Simulation summary

Li2Ba2Pb7P12O40 (space group No. 2) by r²SCAN => r²SCAN bandgap excluding SOC 4.58 eV
KAgHfF6 (space group P312) by r²SCAN => r²SCAN bandgap excluding SOC 3.82 eV
TaOBr2Cl (space group C2/m) by r²SCAN => r²SCAN bandgap excluding SOC 2.72 eV
Sr6Sb3As (space group No. 14) by r²SCAN => r²SCAN bandgap excluding SOC 1.25 eV
AlAgTl2F6 (space group No. 225) by r²SCAN => r²SCAN bandgap excluding SOC 3.51 eV
ZnCs4P2 (space group No. 166) by r²SCAN => r²SCAN bandgap excluding SOC 1.26 eV
InO (space group I4/mmm) by r²SCAN => r²SCAN bandgap excluding SOC 1.07 eV
CaAgK2Cl5 (space group No. 36) by r²SCAN => r²SCAN bandgap excluding SOC 3.66 eV